DFT results

| compound | symmetry | system | theory | remark | result |
|---|---|---|---|---|---|
| Sr2MgZn3Al4 | P-4m2 | - | r2SCAN | - | average volume of strontium atoms by Bader partitioning 19.6 Å3; average volume of magnesium atoms by Bader partitioning 7.8 Å3; average volume of zinc atoms by Bader partitioning 26.4 Å3; average volume of aluminum atoms by Bader partitioning 22.6 Å3 |
| cubic ZnSe(110) on tetragonal AlInP2(100) [zincblende (110)], fit 3 | - | - | r2SCAN+rVV10 | this method missed its lab check | VBO (ZnSe relative to AlInP2) -0.37 eV; CBO (ZnSe relative to AlInP2) -0.40 eV |
| glassy Al2O3-TiO2-ZrO2 (molar ratio 41.8:41.1:17) | - | - | r2SCAN+rVV10 | a learned potential made the glass | volumetric mass density 3.77 g/cm³ |
| Mg2AgAl | Amm2 | - | r2SCAN | - | optical absorption per unit volume of a small spherical particle in water between 400 and 700 nm 8.3 μm²/μm³; optical absorption per unit volume of a small spherical particle in water between 700 and 1350 nm 2.7 μm²/μm³ |
| Na2PbNiO4 | P2/c | temperature: 300 | Boltzmann equation in r2SCAN+U | - | mean relative phonon linewidth at 300 K (r2SCAN+U) 2.3 % |
| NbMoRu2Co4 | Cmmm | - | r2SCAN | - | average DOS within approximately ±0.2 eV of the Fermi level 0.825 states/eV per atom |
| glassy (Na2O)0.092(K2O)0.109(BaO)0.123(Al2O3)0.081(SiO2)0.024(P2O5)0.572 | - | - | r2SCAN+rVV10 | a learned potential made the glass | mean Born charge of Si 3.42 e |
| K4CuAgSbBi | Cm | - | ωB97X | - | theoretical Eg (direct) 5.620 eV |